Simulation summary

## monostrontium ruthenate (SrRuO$_{3}$) in Cmcm
r2SCAN meta-GGA results
cell volume: 243.0 Å³
number of atoms in the cell: 20

## NaAuF$_{2}$ in P6$_{3}$/mmc
PET-MAD-S 1.6 (machine-learned potential) results
cell volume (8 atoms): 105.3 Å³